thallium vanadium sulfide (Tl3VS4) (space group I-43m) by r²SCAN+rVV10 → centroid of the occupied S 3p PDOS (E_VBM = 0) -1.58 eV
cesium tetrathioantimonate (Cs3SbS4) (space group Pnma) by r²SCAN+rVV10 → centroid of the occupied S 3p PDOS (E_VBM = 0) -1.00 eV
RbInTe2 (space group I4/mcm) by r²SCAN+rVV10 → centroid of the occupied Te 5s PDOS (E_VBM = 0) -10.13 eV, tellurium 5p occupation number per atom 4.6, centroid of the occupied Te 5p PDOS (E_VBM = 0) -1.44 eV
InCrBr3 (space group P21/c) by r²SCAN+U+rVV10 → centroid of the occupied Br 4p PDOS (E_VBM = 0) -3.14 eV
Be2Sn2AsP3 (space group C2) by r2SCAN → centroid of the occupied As 4p PDOS (E_VBM = 0) -2.89 eV, phosphorus 3p occupation number per atom 3.6, centroid of the occupied P 3p PDOS (E_VBM = 0) -3.16 eV
Ba2SnSb2 (space group Cmc21) by r²SCAN+rVV10 → centroid of the occupied Sb 5s PDOS (E_VBM = 0) -8.89 eV, antimony 5p occupation number per atom 4.3, centroid of the occupied Sb 5p PDOS (E_VBM = 0) -1.95 eV
La5C2Br9 (space group Pnma) by r²SCAN+rVV10 → centroid of the occupied Br 4p PDOS (E_VBM = 0) -3.90 eV
Rb4Np3SbTe8 (space group R-3m) by r²SCAN+rVV10 → centroid of the occupied Sb 5s PDOS (E_VBM = 0) -9.00 eV, antimony 5p occupation number per atom 2.5, tellurium 5s occupation number per atom 1.7, centroid of the occupied Te 5s PDOS (E_VBM = 0) -10.71 eV, tellurium 5p occupation number per atom 4.7, centroid of the occupied Te 5p PDOS (E_VBM = 0) -2.23 eV
Sn2SeS (space group Pmn21) by r²SCAN+rVV10 → centroid of the occupied S 3p PDOS (E_VBM = 0) -3.24 eV
LaAg3Cl6 (space group R-3) by r²SCAN+rVV10 → centroid of the occupied Cl 3p PDOS (E_VBM = 0) -2.61 eV
CuPuSnS3 (space group P21/m) by r2SCAN → centroid of the occupied Sn 5s PDOS (E_VBM = 0) -5.91 eV, tin 5p occupation number per atom 1.6, sulfur 3p occupation number per atom 4.6, centroid of the occupied S 3p PDOS (E_VBM = 0) -3.54 eV
Fr2PbI2Cl2 (space group I4/mmm) by r²SCAN+rVV10 → centroid of the occupied Cl 3p PDOS (E_VBM = 0) -2.67 eV
Bi4MnSe7 (space group C2/m) by r²SCAN+rVV10 → centroid of the occupied Se 4p PDOS (E_VBM = 0) -2.46 eV
KCaInTe3 (space group Cmcm) by r²SCAN+rVV10 → centroid of the occupied Te 5s PDOS (E_VBM = 0) -10.26 eV, tellurium 5p occupation number per atom 4.8, centroid of the occupied Te 5p PDOS (E_VBM = 0) -1.62 eV
Ba9La2S12 (space group C2/m) by r²SCAN+rVV10 → centroid of the occupied S 3p PDOS (E_VBM = 0) -0.82 eV
K2AgLaCl6 (space group P21/c) by r²SCAN+rVV10 → centroid of the occupied La 4f PDOS (E_VBM = 0) -1.80 eV, chlorine 3p occupation number per atom 5.6, centroid of the occupied Cl 3p PDOS (E_VBM = 0) -2.26 eV
CsTl2CuBr5 (space group I422) by r²SCAN+U+rVV10 → centroid of the occupied Cu 3d PDOS (E_VBM = 0) -3.29 eV, bromine 4p occupation number per atom 5.5, centroid of the occupied Br 4p PDOS (E_VBM = 0) -1.74 eV
Rb2AgU2S6 (space group C2/m) by r²SCAN+rVV10 → centroid of the occupied U 5f PDOS (E_VBM = 0) -1.41 eV, sulfur 3p occupation number per atom 4.6, centroid of the occupied S 3p PDOS (E_VBM = 0) -2.97 eV
BaAc2I8 (space group C2/m) by r²SCAN+rVV10 → centroid of the occupied I 5p PDOS (E_VBM = 0) -1.55 eV
RbFeNbS3 (space group P21/m) by r2SCAN → centroid of the occupied S 3p PDOS (E_VBM = 0) -3.85 eV
Tl2AgIrCl6 (space group Fm-3m) by r²SCAN+rVV10 → centroid of the occupied Ir 5d PDOS (E_VBM = 0) -2.10 eV, chlorine 3p occupation number per atom 5.4, centroid of the occupied Cl 3p PDOS (E_VBM = 0) -3.17 eV
Cu2In2TeS3 (space group C2) by r2SCAN → centroid of the occupied Te 5s PDOS (E_VBM = 0) -11.51 eV, tellurium 5p occupation number per atom 4.5, centroid of the occupied Te 5p PDOS (E_VBM = 0) -3.02 eV, sulfur 3p occupation number per atom 4.8, centroid of the occupied S 3p PDOS (E_VBM = 0) -4.07 eV
TlCoRhSe3 (space group P21/m) by r2SCAN → centroid of the occupied Rh 4d PDOS (E_VBM = 0) -2.81 eV, selenium 4p occupation number per atom 4.5, centroid of the occupied Se 4p PDOS (E_VBM = 0) -3.56 eV
CuSbS3 (space group R-3) by r²SCAN+rVV10 → centroid of the occupied S 3p PDOS (E_VBM = 0) -3.03 eV
defect chalcopyrite CdIn2Te4 (space group I-4) by r²SCAN+rVV10 → centroid of the occupied Te 5s PDOS (E_VBM = 0) -10.71 eV, tellurium 5p occupation number per atom 4.5, centroid of the occupied Te 5p PDOS (E_VBM = 0) -2.07 eV
AlGeI (space group Cmcm) by r²SCAN+rVV10 → centroid of the occupied I 5p PDOS (E_VBM = 0) -4.12 eV
TiTeSe4 (space group C2/m) by r²SCAN+rVV10 → centroid of the occupied Se 4p PDOS (E_VBM = 0) -3.15 eV
K2NaIn3I6 (space group C2/m) by r²SCAN+rVV10 → centroid of the occupied I 5p PDOS (E_VBM = 0) -2.00 eV
Na2Ga3Sb3 (space group Pnma) by r²SCAN+rVV10 → centroid of the occupied Sb 5p PDOS (E_VBM = 0) -2.50 eV
CaLaAgTe3 (space group P21/m) by r²SCAN+rVV10 → centroid of the occupied Te 5s PDOS (E_VBM = 0) -10.55 eV, tellurium 5p occupation number per atom 4.8, centroid of the occupied Te 5p PDOS (E_VBM = 0) -2.03 eV
KCdNpCl6 (space group P-31c) by r²SCAN+U → centroid of the occupied Np 5f PDOS (E_VBM = 0) -0.21 eV, chlorine 3p occupation number per atom 5.5, centroid of the occupied Cl 3p PDOS (E_VBM = 0) -2.98 eV
CsTl3Br4 (space group Cmmm) by r²SCAN+rVV10 → centroid of the occupied Br 4p PDOS (E_VBM = 0) -1.61 eV